Simulation summary

r2SCAN run on Ca₃MgTe₂Se₂ (Pmm2) finished: net spin moment = 0.0 μB/atom
r2SCAN run on TiAu2 (I4/mmm) finished: net spin moment = 0.2 μB/atom
r2SCAN+rVV10 run on Na₄Ca₂N (P3̄m1) finished: net spin moment = 0.0 μB/atom
r2SCAN+rVV10 run on C₂₀H₂₈CuNa₂O₂₆ (C2/m) finished: net spin moment = 0.0 μB/atom
r2SCAN run on orthorhombic YbCoO₃ (remark: the magnetic order is undecided) finished: net spin moment = 0.2 μB/atom
r2SCAN+rVV10 run on Ba₂CdPuS₅ (Cmc2₁) finished: net spin moment = 0.4 μB/atom
r2SCAN+rVV10 run on RbCrP₂Se₆S (C2) finished: net spin moment = 0.0 μB/atom
PBEsol run on inverse trirutile Cr₂WO₆, (100) face, 4.6 Å thick layer (remark: not the ground state) finished: net spin moment = 0.7 μB/atom
r2SCAN+rVV10 run on Cu₂SnTaTe₅ (C2) finished: net spin moment = 0.0 μB/atom
r2SCAN run on Pd₂O(SO₄) (I4₁/a) finished: net spin moment = 0.0 μB/atom
r2SCAN+U run on Rb₃CrV₂O₈ (P3̄m1) finished: net spin moment = 0.0 μB/atom
HSEsol run on BaS3 (P-421m) finished: net spin moment = 0.0 μB/atom